Computed values

crystal & space group & functional & remark & result \\
\hline
Co₂Ni₂GeSi₃ & Pm & DFT (PBE) & - & cell volume 98.72 Å³; number of formula units Z 1; volume per atom 12.34 Å³ \\
Sc2Hf2BiSb & I4mm & TM & - & cell volume 273.1 Å³; number of formula units Z 2; volume per atom 22.76 Å³ \\
Pd6PtAg & Fm-3m & DFT (r2SCAN) & - & cell volume 487.4 Å³; number of atoms in the cell 32 \\
Lu4In2Se7 & P21/m & r²SCAN+rVV10 & - & cell volume 689.5 Å³; number of atoms in the cell 26 \\
FePS₃ & C2/m & HSE06+D3 & D3 may have made this false & cell volume (20 atoms) 374.4 Å³ \\
AgCoCl₃ & R32 & r²SCAN+rVV10 & - & cell volume (hexagonal axes) 619.5 Å³; number of formula units Z 6; volume per atom 20.65 Å³ \\
Zr₄NbN₄ & I4/m & DFT (PBEsol) & - & cell volume (Z = 2) 229.1 Å³ \\
Ta₂CSi & Pmc2₁ & r²SCAN+D3(BJ) & - & cell volume (8 atoms) 110.2 Å³ \\